We ran r²SCAN on Ca3La2Ir3O14 in C2/m and found that its relative change in magnetic moment per unit volumetric strain, (dM/M)/(dV/V) is 0.25 and its hydrostatic bulk modulus is 150 GPa. We ran Boltzmann equation in r2SCAN on monoclinic Sr<sub>2</sub>Al<sub>2</sub>SiO<sub>7</sub> in P2<sub>1</sub>, #4 and found that its ratio of coherence conductivity κ<sub>c</sub> to total lattice thermal conductivity κ<sub>L</sub> at room temperature (BTE with the r2SCAN functional) is 11.27 %, its max-to-min anisotropy ratio of the phonon thermal conductivity at room temperature from r²SCAN BTE calculations is 1.30, its r2SCAN BTE phonon thermal conductivity κ<sub>ph</sub> in the direction of poorest heat conduction at room temperature is 3.42 W/m-K, its r2SCAN average phonon linewidth-to-frequency ratio at room temperature is 1.7 % and its Tr(κ<sub>L</sub>)/3 at room temperature from DFT (r2SCAN) and the Boltzmann transport equation is 4.02 W/m-K. We ran r²SCAN on tetragonal VCo<sub>2</sub>Rh in P4/mmm, #123 and found that its incompressibility is 207 GPa. When Hf3TiSe5Te3 in P3m1 (at 4 GPa) is calculated with BEEF-vdW, the mean atomic volume is 25 Å³ per atom. We ran SevenNet-0 (machine-learned potential) on rhombohedral CdNiC<sub>2</sub>O<sub>6</sub> in R-3, #148 (-2% equibiaxial strain in (0001)) (remark: without LO-TO splitting) and found that its ω<sub>max</sub>(Γ) is 1358 cm^-1. We ran HSE06 on monoclinic CsYTiSe<sub>4</sub> in P2<sub>1</sub>/m, #11 and found that its calculated E<sub>g</sub>^dir is 2.55 eV and its bandgap calculated with spin–orbit coupling (SOC) is 2.52 eV. We ran r²SCAN on trigonal CeAl<sub>2</sub>Ge<sub>2</sub> in P-3m1, #164 and found that its Ce 5d partial density of states at the Fermi level per eV per Ce atom is 0.68, its Ce 4f partial density of states at the Fermi level per eV per Ce atom is 0.60, its Al 3p partial density of states at the Fermi level per eV per Al atom is 0.14, its Ge 4s partial density of states at the Fermi level per eV per Ge atom is 0.044 and its Ge 4p partial density of states at the Fermi level per eV per Ge atom is 0.14. We ran r²SCAN on cubic Sc<sub>6</sub>Pd<sub>7</sub>Al<sub>16</sub> in Fm-3m, #225 (remark: metallic, and in good metals electrons carry most of the heat) and found that its B/G is 1.79, its longitudinal elastic wave velocity (v<sub>l</sub>) is 6.53 km/s, its transverse sound velocity is 3.69 km/s, its average sound velocity is 4.11 km/s, its Debye temperature T<sub>D</sub> is 481 K and its κ<sub>min</sub> is 1.2 W/m-K.